Q: What does r2SCAN+rVV10 give for Al₀.₅₅Hf₀.₂₄Si₀.₂₁OxNy glass (N/(N+O) = 0.28) (remark: a learned potential made the glass; this method failed its lab check; its conductivities tend to be low)?
A: The Allen-Feldman thermal conductivity at 600 K is 1.14 W/m-K.

Experimentally, K2Co(SO4)2·6H2O (P21/c) has a refractive index of 1.5004 (at 589 nm, greatest principal value) and a size of the birefringence of 0.0197 (monoclinic Tutton's salt, single crystal, at 589 nm).
Q: What does r2SCAN+U shifted to the HSE06 gap give for K₂Co(SO₄)₂·6H₂O [P2₁/c, monoclinic]?
A: The long-wavelength refractive index is 1.51, the optical dielectric constant is 2.28, the RI at 589 nm is 1.52, the long-wavelength Δn is 0.013, the optical anisotropy Δn (589 nm) is 0.013 and the V-number is 80.

Q: What does r2SCAN+rVV10 give for VMn₂Se₆ [C2/m, monoclinic]?
A: The rms vibrational amplitude of manganese along a single axis at T = 298 K is 0.100 Å, the rms vibrational amplitude of vanadium along a single axis at T = 298 K is 0.116 Å and the rms vibrational amplitude of selenium along a single axis at T = 298 K is 0.103 Å.

Q: What does r2SCAN meta-GGA give for BiInTi₆ [Amm2, orthorhombic]?
A: The Vzz(In) is 1.83 ×10²¹ V/m², the (Vxx − Vyy)/Vzz at the In site is 0.79, the size of the In NMR quadrupolar coupling CQ is 34.2 MHz, the highest In NQR frequency is 5.40 MHz, the Vzz(Bi) is 7.15 ×10²¹ V/m² and the (Vxx − Vyy)/Vzz at the Bi site is 0.05.

Q: What does WC give for Co₃Rh₂ [I4/mmm, tetragonal]?
A: The formation energy from the elements is 0.07 eV/atom.

Task: estimate the r2SCAN meta-GGA result for a (010) slab of AgSbSO₂F₆ [P2₁/c, monoclinic] (top layer O (out of SO), then F, F, O, S (out of SO) and 2 F).
Answer: displacement of surface oxygen atoms away from the middle of the slab 0.32 Å

Task: estimate the r2SCAN meta-GGA result for SnS₂ [Fm3̄m, cubic].
Answer: V/N 22.2 Å³ per atom

Q: What does r2SCAN meta-GGA give for GaMn₂V₂ [I4mm, tetragonal]?
A: The Ga magnetic moment is -0.05 μ_B.

Task: estimate the HSE06 hybrid DFT result for InB3P3As [Cm] (at 6 GPa) (remark: doubtful).
Answer: computed smallest direct gap 0.820 eV

Task: estimate the HSE06 with spin–orbit coupling result for electrons in InP₅ [Pmc2₁, orthorhombic].
Answer: maximum power factor divided by relaxation time at 300 K with a Seebeck coefficient magnitude of at least 100 μV/K 5.6 ×10¹⁰ W/(m K² s)

Task: estimate the r2SCAN meta-GGA result for roaldite (Fe₄N).
Answer: CIELAB lightness L* 74, CIELAB red-green coordinate a* 3, b* 1 and colour coordinate C* (CIELAB) 3

Q: What does DFT (PBEsol) give for SnNi₈Ge [C2/m, monoclinic] (using the Pd₈SnGe cell parameters)?
A: The minimum optical phonon frequency ω_min at the Γ point (imaginary modes negative) is 36.31 1/cm.